Computed values

formula  symmetry  method  remark  result
Fr<sub>3</sub>WF<sub>7</sub>  #127  r²SCAN+U  -  unit cell volume (Z = 2) 491.5 Å³
bcc Ta  -  GGA-PBE  -  volume of the unit cell 36.57 Å³; number of atoms in the cell 2
Ge(OH)<sub>2</sub>  #164  r²SCAN+rVV10  -  unit cell volume 50.75 Å³; number of formula units Z 1; volume per atom 10.15 Å³
Rb<sub>2</sub>MnTe<sub>2</sub>  #72  SevenNet-l3i5 (machine-learned potential)  -  volume of the conventional unit cell (20 atoms) 821.4 Å³
KCoSi<sub>3</sub>O<sub>8</sub>  #2  PBE+U  -  cell volume 390.8 Å³; number of formula units Z 2
CdAl<sub>4</sub>P<sub>4</sub>Te  #160  PET-OMat-S (machine-learned potential)  -  unit cell volume (hexagonal axes, 30 atoms) 694.7 Å³; volume per atom 23.16 Å³
TaCuAl  #74  MACE-MPA-0 (machine-learned potential)  -  cell volume V (Z = 4) 173.3 Å³; volume per atom 14.44 Å³
perovskite ScCrO<sub>3</sub>  -  HSE06  not the ground state  volume of the unit cell (20 atoms) 198.5 Å³; volume per atom 9.923 Å³